Computed values

Calculations on B₃AlNSb₃ [R3m, no. 160] with GGA-PBEsol yield a minimum optical phonon frequency ω_min at the Γ point (imaginary modes negative) of -366.4 cm^-1.